Simulation summary

Crystal  Symmetry  Method  Result
trigonal CrTi2MoN4  P3m1  MACE-MPA-0 (machine-learned potential)  volume of the conventional unit cell (8 atoms) 76.06 Å³
orthorhombic TiWO5  Pmn2_1  r2SCAN  volume of the conventional unit cell 184.2 Å³; number of formula units Z 2
tetragonal Ag2CdO4  I4_1/a  PBEsol  volume of the conventional unit cell 342.4 Å³; number of formula units Z 4
rhombohedral TaSTe  R3m  rVV10  volume of the conventional unit cell (hexagonal axes) 216.0 Å³; number of formula units Z 3
orthorhombic ZrIBr2  Ama2  r²SCAN+D3(BJ)  volume of the conventional unit cell 540.2 Å³; number of formula units Z 4; volume per atom 33.76 Å³
orthorhombic Tc3P  Pnma  r2SCAN  volume of the conventional unit cell 218.7 Å³; number of atoms in the cell 16
rhombohedral Bi2Ni3Mn2O12  R3  r2SCAN  volume of the conventional unit cell (hexagonal axes) 604.2 Å³; number of formula units Z 3
cubic Cs2NaLaH6  Fm-3m  PBE  volume of the conventional unit cell (40 atoms) 877.6 Å³; volume per atom 21.94 Å³
trigonal K3V5O14  P31m  r²SCAN+rVV10  volume of the conventional unit cell (Z = 1) 315.5 Å³; volume per atom 14.34 Å³
triclinic Fe8OsAl6Si9  P-1  r2SCAN  volume of the conventional unit cell 589.0 Å³; number of formula units Z 2; volume per atom 12.27 Å³
tetragonal AuGaSn  P4/nmm  r²SCAN+rVV10  volume of the conventional unit cell (6 atoms) 130.3 Å³; volume per atom 21.71 Å³
tetragonal ScNb2Al4  I4/mmm  optB88-vdW  volume of the conventional unit cell 251.1 Å³; number of atoms in the cell 14
monoclinic PtNiAu2  P2/m  MACE-MPA-0 (machine-learned potential)  volume of the conventional unit cell (Z = 3) 189.2 Å³; volume per atom 15.77 Å³
monoclinic Zn4TaNbN6  Cm  PET-OMat-S (machine-learned potential)  volume of the conventional unit cell 312.3 Å³; number of formula units Z 2; volume per atom 13.01 Å³
monoclinic PbZn4S3Se2  C2/m  PET-OMat-S (machine-learned potential)  volume of the conventional unit cell (20 atoms) 410.8 Å³
monoclinic MgSiO3  P2_1/c  HSE06  volume of the conventional unit cell (80 atoms) 843.2 Å³